Calculated properties

BaCaMo2O8 in I-4 by DFT (LDA) => volume of the conventional unit cell 334.4 Å³, number of atoms in the cell 24
CaF2 in Fm-3m by DFT (PBEsol) => volume of the conventional unit cell (Z = 4) 158.8 Å³
CuMg2InSe4 in I-42m by r²SCANh => volume of the conventional unit cell (16 atoms) 405.6 Å³
Rb2HfO2(O2) in C2/c by DFT (r2SCAN) => volume of the conventional unit cell (28 atoms) 500.9 Å³
Mg2YAg in F-43m by PET-OMAD-S (machine-learned potential) => volume of the conventional unit cell 346.5 Å³, number of atoms in the cell 16, volume per atom 21.66 Å³
TiGeSiO6 in P2 by DFT (r2SCAN) => volume of the conventional unit cell (9 atoms) 149.7 Å³
fcc lanthanum metal in Fm-3m by optB86b-vdW => volume of the conventional unit cell (4 atoms) 140.6 Å³, volume per atom 35.14 Å³
chalcopyrite zinc tin antimonide by revPBE+D3 => volume of the conventional unit cell 492.8 Å³, number of formula units Z 4